Calculated properties

AgZnF3 in R-3c, holes by HSE06 + SOC (remark: The holes are so heavy that they may hop rather than move in bands, which the calculation assumes) -> thermoelectric power (TEP) at 600 K with doping of 1e+18 per cubic centimetre 925 μV K⁻¹, thermoelectric power (TEP) at 600 K with doping of 1e+19 per cubic centimetre 727 μV K⁻¹, thermoelectric power (TEP) at 600 K with doping of 1e+20 per cubic centimetre 528 μV K⁻¹, thermoelectric power (TEP) at 600 K with doping of 1e+21 per cubic centimetre 329 μV K⁻¹
BaCaO6Zr2 in #44 by r²SCAN -> electron DOS mass mde 1.3 m₀, Nc at 300 K 3.8e+19 cm^-3, energy separation to the next conduction band 0.00 eV, effective mass of a hole (m*h) 2.5 m₀, effective hole mass for density of states calculations 4.7 m₀, valence band effective density of states Nv at 300 K 2.6e+20 cm^-3
brushite (CaHPO4·2H2O), holes by r2SCAN + SOC (remark: The holes are so heavy that they may hop rather than move in bands, which the calculation assumes) -> thermoelectric power (TEP) at 300 K with doping of 1e+18 per cubic centimetre 790 μV K⁻¹, thermoelectric power (TEP) at 300 K with doping of 1e+19 per cubic centimetre 592 μV K⁻¹, thermoelectric power (TEP) at 300 K with doping of 1e+20 per cubic centimetre 394 μV K⁻¹, thermoelectric power (TEP) at 300 K with doping of 1e+21 per cubic centimetre 196 μV K⁻¹
C2N2TaTi3 in #166 by r²SCAN -> DOS at the Fermi level 0.35 per eV per atom